Calculated properties

[r²SCAN] Mo₃WVNb in P2₁/m: average Bader volume per Nb atom = 15.5 Å^3, average Bader volume per V atom = 11.5 Å^3, average Bader volume per W atom = 17.2 Å^3, average Bader volume per Mo atom = 16.6 Å^3
[r²SCAN] PtMgCa₂O₆ in P2₁/c, T = 600 K: lattice thermal conductivity κL in the a direction = 2.6 W/(m K), κL,b = 2.6 W/(m K), phonon thermal conductivity parallel to c = 2.9 W/(m K)
[r²SCAN] AuPt₂ZnO₆ in Cmmm: reflectance at 450 nm = 31 %, reflectance at 550 nm = 28 %, reflectance at 633 nm = 23 %, reflectance at 650 nm = 23 %
[r²SCAN] HoPd2Ge in Pnma: EFG tensor eigenvalue Vzz for Pd = -5.52 ×10²¹ V/m², electric field gradient asymmetry η at the palladium nucleus = 0.52, Pd quadrupolar coupling constant CQ (absolute value) = 88.0 MHz, highest-frequency Pd NQR line = 25.2 MHz, EFG tensor eigenvalue Vzz for Ge = 5.29 ×10²¹ V/m², electric field gradient asymmetry η at the germanium nucleus = 0.65